Ba$_{2}$Fe$_{3}$CuGa$_{10}$ in Cm, no. 8 by HSE (remark: doubtful) -> unit cell volume (32 atoms) 630.1 Å³
MgAu$_{2}$O$_{4}$ in P2$_{1}$/c, no. 14 by r²SCAN -> cell volume V 171.4 Å³, number of formula units Z 2
RuNi$_{2}$Cu$_{2}$ in I4/mmm, no. 139 by GGA-PBEsol -> volume of the conventional unit cell 114.3 Å³, number of formula units Z 2, volume per atom 11.43 Å³
Mg$_{3}$La$_{3}$Ir$_{2}$Au in P$\bar{6}$2m, no. 189 by GGA-PBEsol -> volume of the unit cell 202.2 Å³, number of atoms in the cell 9, volume per atom 22.47 Å³
Na$_{2}$HF in P4/mmm, no. 123 by DFT-LDA -> unit cell volume (Z = 1) 48.47 Å³
ScTaMo4 in F-43m by HSE -> unit cell volume 413.9 Å³, number of formula units Z 4, volume per atom 17.25 Å³
baddeleyite-type TiO$_{2}$ by GGA-PBEsol -> conventional cell volume (Z = 4) 114.7 Å³, volume per atom 9.560 Å³
Cu$_{2}$CoSbO$_{5}$ in P2$_{1}$/c, no. 14 by r2SCAN+U+rVV10 -> unit cell volume 428.4 Å³, number of atoms in the cell 36
LiNO2 in Imm2 by r²SCAN -> unit cell volume 80.64 Å³, number of formula units Z 2
La$_{2}$GaAl$_{2}$Ge in P$\bar{6}$m2, no. 187 by GGA-PBEsol -> volume of the conventional unit cell (6 atoms) 139.6 Å³, volume per atom 23.27 Å³
LiCu$_{2}$VS$_{4}$ in P$\bar{4}$2m, no. 111 by GGA-PBEsol -> volume of the conventional unit cell 166.1 Å³, number of formula units Z 1
TaNb in Pm$\bar{3}$m, no. 221 by GGA-PBEsol -> unit cell volume 35.17 Å³, number of formula units Z 1, volume per atom 17.59 Å³
KBaP in F$\bar{4}$3m, no. 216 by HSE -> unit cell volume (Z = 4) 444.7 Å³, volume per atom 37.06 Å³
Al$_{2}$SeF$_{4}$ in Cmcm, no. 63 by r2SCAN+rVV10 -> unit cell volume (Z = 4) 473.5 Å³, volume per atom 16.91 Å³
SbFeO$_{3}$ in Pm, no. 6 by HSEsol (remark: not the ground state) -> unit-cell volume (Z = 1) 65.10 Å³
GaAl4N2As3 in I-4m2 by r²SCAN -> unit cell volume 336.9 Å³, number of atoms in the cell 20, volume per atom 16.85 Å³
CoCu$_{7}$ in Fm$\bar{3}$m, no. 225 by EAM (force field) (remark: not the ground state) -> volume of the unit cell (Z = 4) 375.5 Å³
LiSi2P3 in Imm2 by PBEsol+D3(BJ) -> unit-cell volume 219.9 Å³, number of formula units Z 2
MgPdZn$_{2}$ in I4/mmm, no. 139 by r²SCAN -> cell volume V (8 atoms) 118.1 Å³
La$_{2}$Rh$_{4}$ZnGe$_{3}$ in P$\bar{4}$m2, no. 115 by MACE-MPA-0 (machine-learned potential) -> volume of the unit cell 189.3 Å³, number of atoms in the cell 10
Mg2SeTe in R-3m by MACE-MPA-0 (machine-learned potential) -> conventional cell volume (hexagonal axes) 282.9 Å³, number of formula units Z 3
Na$_{2}$AgSbBr$_{6}$ in Fm$\bar{3}$m, no. 225 by GGA-PBEsol -> cell volume V 1317 Å³, number of atoms in the cell 40
GaAlO3 in R3c by MACE-MPA-0 (machine-learned potential) -> cell volume (hexagonal axes, 30 atoms) 279.4 Å³, volume per atom 9.312 Å³
ZnMnTe2 in P-3m1 by DFT-LDA (remark: not the ground state) -> volume of the unit cell 90.08 Å³, number of atoms in the cell 4
Al2NP in P-3m1 by rVV10 -> volume of the unit cell (Z = 2) 141.2 Å³, volume per atom 17.65 Å³
C$_{2}$H$_{12}$Br$_{4}$HgN$_{2}$O in P2$_{1}$/m, no. 11 by r2SCAN+rVV10 -> unit-cell volume 565.0 Å³, number of formula units Z 2
Zn8TeSe2S5 in P-42m by r²SCAN -> cell volume 341.9 Å³, number of formula units Z 1, volume per atom 21.37 Å³
Sn3Ge7Si2 in Cm by r²SCAN -> cell volume (Z = 2) 602.1 Å³, volume per atom 25.09 Å³
Ga$_{2}$AlP$_{2}$N in P3m1, no. 156 by MACE-MPA-0+D3(BJ) (machine-learned potential) -> cell volume (6 atoms) 101.9 Å³
ScNiB$_{3}$ in Cmcm, no. 63 by r²SCAN -> unit-cell volume 182.8 Å³, number of formula units Z 4
SrPt$_{2}$As$_{2}$ in P4/nmm, no. 129 by GGA-PBE -> cell volume (Z = 2) 205.5 Å³
La$_{2}$CaNi$_{2}$ in Cmmm, no. 65 by r²SCAN -> cell volume V (10 atoms) 267.0 Å³